TiRhZn intermetallic in P-3m1, no. 164 | TM | volume of the conventional unit cell: 85.83 Å³ | number of formula units Z: 2